Simulation summary

Nd<sub>6</sub>PuO<sub>12</sub> (R-3) | DFT-r2SCAN | Pu–O nearest-neighbor distance 2.08 Å | Nd–O nearest-neighbor distance 2.32 Å
Ni<sub>2</sub>InAuSn<sub>2</sub> (P-4m2) | SevenNet-l3i5 (machine-learned potential) | V/N 19 Å³ per atom
TaPtSe4 (P2/m) | r²SCAN+D3(BJ) | V/N 23 Å³ per atom
BaMgAl (Pnma) | DFT-r2SCAN | calculated band gap 0.0 eV
Nb<sub>2</sub>TiMo (C2/m) | DFT-r2SCAN | V/N 17 Å³ per atom
MoBO3 (R-3c, No. 167) | HSE06, on the structure from r²SCAN+U | clamped-ion dielectric permittivity ε(∞) 4.13
ZnAlCrO4 (Imma) | r²SCAN+U | splitting between the top valence band and the next same-spin band 0.00 eV
NaBiCu2O4 (P4/nmm) | DFT-HSE06 | maximum absolute local magnetic moment on Cu (atomic-sphere integration) 0.69 Bohr magnetons
tetragonal BaO<sub>2</sub>(001) on top of hexagonal ZnO(11-20) | r²SCAN+rVV10 | interface separation energy 1.34 J/m² | shortest nearest-neighbour distance across the interface 2.07 Å | dipole-induced potential shift at the interface -1.83 eV
Mo(110) coating on Ti-ended 211 MAX-type Ti<sub>2</sub>GaC(0001) | r²SCAN+rVV10 | work of interfacial separation per unit area 4.97 J/m² | adhesion energy W<sub>ad</sub> (capped at twice the metal's surface energy) 4.97 J/m² | wetting angle 62 deg | interfacial separation 2.43 Å
CaCu<sub>3</sub>Pt<sub>4</sub>O<sub>12</sub> (Im-3) | DFT-r2SCAN | formation energy per atom -0.9 eV per atom
ZnSeO<sub>4</sub> (Cmcm) | DFT-r2SCAN | Fröhlich polaron constant α of conduction electrons 2.15 | conduction-band polaron binding energy 106 meV | conduction-band polaron mass 0.59 mₑ | hole Fröhlich coupling constant 4.66 | hole polaron stabilization energy 238 meV | effective mass of the hole polaron 7.3 mₑ
La<sub>3</sub>NiIr<sub>2</sub>Sn<sub>3</sub> (P-62m) | DFT-r2SCAN | number of electrons in occupied 5d states per La atom 2.3 | centroid of the occupied La 5d PDOS (E<sub>F</sub> = 0) -2.60 eV | number of electrons in occupied 4f states per La atom 0.2 | centroid of the occupied La 4f PDOS (E<sub>F</sub> = 0) -1.68 eV | number of electrons in occupied 3d states per Ni atom 8.9 | centroid of the occupied Ni 3d PDOS (E<sub>F</sub> = 0) -1.80 eV
GeIrSe (P2<sub>1</sub>), Sb-for-Se substitution, site 2a at 0.15 0.75 0.62, in the growth that favours it most | r²SCAN with HSE06 band edges | E<sub>f</sub>(q = 0, E<sub>F</sub> = E<sub>VBM</sub>) 1.43 eV | E<sub>f</sub>(q = -1, E<sub>F</sub> = E<sub>VBM</sub>) 1.44 eV
Hf4S2Se5Te (Pm), neutral Se vacancy (site 2 of 5), 48-atom cell | r²SCAN+D3(BJ) | average outward breathing displacement of the defect's nearest neighbours 0.347 Å | displacement d<sub>max</sub> of the most displaced host atom 0.376 Å
Fe2B2O5 (P-1), neutral O vacancy (site 2 of 5), 36-atom cell | DFT-HSE06 | total magnetization of the cell 32 Bohr magnetons | highest spin moment of any atom 3.626 Bohr magnetons
CaMgCu<sub>2</sub> (R-3m) | DFT-r2SCAN | unsigned quadrupole coupling constant (QCC) of Mg 12.9 MHz | highest Mg NQR frequency 3.88 MHz | Cu-site V<sub>zz</sub> 4.22 ×10²¹ V/m² | electric field gradient asymmetry η at the copper nucleus 0.00 | unsigned quadrupole coupling constant (QCC) of Cu 22.4 MHz | highest Cu NQR frequency 11.2 MHz
AlSBr (P3m1) | r²SCAN+D3(BJ) | V/N 22 Å³ per atom
PrIr2B2 (Fddd, No. 70) | DFT-r2SCAN | colour parameter L* 68 | colour parameter a* 0.00 | yellowness (b*) -6 | C* (CIELAB color) 6
Cu<sub>2</sub>InAlTe<sub>4</sub> (I-42m), (103) surface, terminated by a half layer of Cu over Te, from the bulk band edges | DFT-HSE06 | valence band maximum below the vacuum level 5.2 eV
Sb<sub>4</sub>(P<sub>2</sub>Se<sub>6</sub>)<sub>3</sub> (P2<sub>1</sub>/c), Br-for-Se substitution, site 4e at 0.43 0.14 0.38, in the growth that favours it most | r²SCAN+rVV10 with HSE06 band edges | E<sub>f</sub>(q = +1, E<sub>F</sub> = E<sub>VBM</sub>) -0.14 eV | E<sub>f</sub>(q = -1, E<sub>F</sub> = E<sub>VBM</sub>) 2.44 eV
K<sub>3</sub>B<sub>3</sub>O<sub>4</sub>(OH)<sub>4</sub>·2H<sub>2</sub>O (Cmc2<sub>1</sub>) | DFT-r2SCAN | modulus of elasticity in shear 15.2 GPa | Young's modulus E 40.2 GPa | lateral contraction ratio ν 0.32 | mass density 2.21 g/cm3 | hydrostatic bulk modulus 36.8 GPa | universal anisotropy 0.57 [measured: K3B3O6(H2O)4 (phase not stated): density = 2.24 g/cm³ (single crystal, X-ray density)]
Na<sub>2</sub>GeS<sub>3</sub> (P2<sub>1</sub>/c), conduction electrons | r²SCAN + spin-orbit coupling | S (300 K, doping 1e+18 cm⁻³) -450 μV K⁻¹ | S (300 K, doping 1e+19 cm⁻³) -268 μV K⁻¹ | S (300 K, doping 1e+20 cm⁻³) -161 μV K⁻¹ | S (300 K, doping 1e+21 cm⁻³) -70 μV K⁻¹
Ba<sub>2</sub>Pt<sub>4</sub>CuSb<sub>3</sub> (P-4m2) | DFT-r2SCAN | plasma energy 3.98 eV | root mean square (RMS) electron velocity on the Fermi surface 5.75 ×10⁵ m/s | product of resistivity and mean free path 18.5 ×10⁻¹⁶ Ω m² | lowest plasma frequency ω<sub>p</sub> 2.92 eV | largest intraband plasma frequency 4.41 eV | resistivity–mean free path product along the best axis 15.1 ×10⁻¹⁶ Ω m²
SrGa4S7 (C2/c) | DFT-r2SCAN | lowest ω<sub>opt</sub>(Γ) (< 0 if imaginary) 40.14 cm-1 | average ε<sub>∞</sub> 4.880 | long-wavelength index of refraction (isotropic average) 2.209
Ge/Si0.375Ge0.53125Sn0.09375 on Ge(110) | HSE06 + spin-orbit coupling | CBO (second layer − the first layer) -0.056 eV | VBO (first layer − the second layer) 0.137 eV | calculated band gap E<sub>g</sub> of the first layer 0.716 eV | calculated band gap E<sub>g</sub> of the second layer 0.797 eV
CsMn(SeO4)2 (C2/m) | DFT-r2SCAN | energy above hull (E<sub>hull</sub>) 30 meV per atom | E<sub>coh</sub> 3.87 eV per atom | mass density 3.83 g/cm3
Na<sub>2</sub>CeAs<sub>2</sub> (P-3m1) | r²SCAN+rVV10 | ΔE(VB1–VB2) 0.00 eV
YGe<sub>3</sub> (Cmcm), (111) surface | r²SCAN+rVV10 | workfunction 3.8 eV
ZrOsP (Pnma) | DFT-r2SCAN | avg. Bader charge (Zr) 1.64 e | avg. Bader charge (Os) -0.77 e | avg. Bader charge (P) -0.88 e
Ta on amorphous ZrO2 | r²SCAN with HSE06 band edges (remark: a learned potential made the glass; doubtful) | p-SBH 3.95 eV
iron-molybdenum-tungsten-boron metallic glass (62 at.% Fe, 10 at.% Mo, 8 at.% W and 20 at.% B) | DFT-r2SCAN (remark: a learned potential made the glass) | ρ 8.99 g/cm3